[r2SCAN+rVV10 with HSE06 band edges] Sr-terminated SrSnO3 (010) covered by Au (001): φBn = 1.71 eV